1. VLiO2 in C2/m: r2SCAN+U (remark: without LO-TO splitting) highest zone-center phonon 595 cm⁻¹
2. B3PAsSb in P3m1, (0001) biaxial strain, ε∥ = -2.25%, ε⊥ = 0: PET-MAD-S 1.6 (machine-learned potential) (remark: without LO-TO splitting) highest zone-center phonon 824 cm⁻¹
3. InRu3Zr2 in P4/mmm: PBEsol (remark: without LO-TO splitting) highest zone-center phonon 264 cm⁻¹
4. CuCs5O2Te in P4/mmm: r2SCAN (remark: without LO-TO splitting) highest zone-center phonon 611 cm⁻¹
5. SnTlCaNa in F-43m: PBEsol (remark: without LO-TO splitting) highest zone-center phonon 166 cm⁻¹
6. LuTi2Mn3 in P4/mmm: r2SCAN (remark: doubtful; without LO-TO splitting) highest zone-center phonon 224 cm⁻¹
7. CuIrLaCa in Amm2: HSE06 (remark: without LO-TO splitting) highest zone-center phonon 184 cm⁻¹
8. Lu2CaO4 in Pnma: r2SCAN (remark: without LO-TO splitting) highest zone-center phonon 657 cm⁻¹
9. ZrZnCu2Se4 in I-42m, strained +4.5% in shear between [001] and [100]: PBEsol (remark: without LO-TO splitting) highest zone-center phonon 262 cm⁻¹
10. sodium cadmium phosphate in I-4, (100) biaxial strain, ε = -3%: PBEsol (remark: without LO-TO splitting) highest zone-center phonon 1010 cm⁻¹
11. TiNiPd2 in P4/mmm, at 6 GPa: EAM (force field) (remark: without LO-TO splitting) highest zone-center phonon 300 cm⁻¹
12. ordered Mg0.2Cd0.8S0.2Te0.8 in I-4m2: PBEsol (remark: without LO-TO splitting) highest zone-center phonon 278 cm⁻¹
13. CoTiGe in P6_3/mmc: PBEsol (remark: without LO-TO splitting) highest zone-center phonon 352 cm⁻¹
14. W3Ge in Pm-3n, at the lattice parameters of Cr3Ge: r2SCAN (remark: without LO-TO splitting) highest zone-center phonon 415 cm⁻¹
15. PdMn3C in Pm-3m: r2SCAN (remark: not the ground state; without LO-TO splitting) highest zone-center phonon 549 cm⁻¹
16. CdZnSi2SbP3 in P1, at 4 GPa: PBEsol (remark: without LO-TO splitting) highest zone-center phonon 500 cm⁻¹
17. ZnN6 in P21/c, +2% biaxial strain in the (001) plane: PET-MAD-S 1.6+D3(BJ) (machine-learned potential) (remark: without LO-TO splitting) highest zone-center phonon 2246 cm⁻¹
18. ordered GaP0.5As0.25Sb0.25 in I-42m: GFN1-xTB (tight binding) (remark: without LO-TO splitting) highest zone-center phonon 304 cm⁻¹
19. VZn2N3 in Cmc2_1: PBEsol (remark: without LO-TO splitting) highest zone-center phonon 821 cm⁻¹
20. NbSc2KO6 in C2/m, at the lattice parameters of KY2NbO6: PBEsol (remark: without LO-TO splitting) highest zone-center phonon 757 cm⁻¹
21. Sn2CaAs in P4/mmm: SOGGA (remark: without LO-TO splitting) highest zone-center phonon 193 cm⁻¹
22. ZnTi4 in I4/mmm: HSEsol (remark: doubtful: it relaxed to a cell whose proportions differ from the given one's by over 8%; without LO-TO splitting) highest zone-center phonon 282 cm⁻¹
23. CuNaS in P6_3/mmc: PBEsol (remark: without LO-TO splitting) highest zone-center phonon 284 cm⁻¹
24. GeGaBiSe in P3m1: BEEF-vdW (remark: without LO-TO splitting) highest zone-center phonon 259 cm⁻¹
25. C8H4CuN2O4 in Pnma: r2SCAN+rVV10 (remark: without LO-TO splitting) highest zone-center phonon 3273 cm⁻¹
26. ordered Mg0.5Zn0.5S0.75Te0.25 in Cmmm: AM05 (remark: without LO-TO splitting) highest zone-center phonon 298 cm⁻¹
27. HfFe4Ge2 in P42/mnm: SevenNet-l3i5 (machine-learned potential) (remark: without LO-TO splitting) highest zone-center phonon 297 cm⁻¹
28. VTaScO6 in P4_2nm: r2SCAN+U (remark: has imaginary modes; without LO-TO splitting) highest zone-center phonon 840 cm⁻¹
29. Sc3As2S in P-3m1: PET-OMAD-S (machine-learned potential) (remark: without LO-TO splitting) highest zone-center phonon 311 cm⁻¹
30. Ag3PSe4 in Pmn2_1: r2SCAN (remark: without LO-TO splitting) highest zone-center phonon 419 cm⁻¹
31. NiIn2 in Fm-3m, +2% biaxial strain in the (001) plane, other dimensions held: SevenNet-l3i5 (machine-learned potential) (remark: without LO-TO splitting) highest zone-center phonon 120 cm⁻¹
32. defect chalcopyrite HgAl2Se4 in I-4: r2SCAN (remark: without LO-TO splitting) highest zone-center phonon 374 cm⁻¹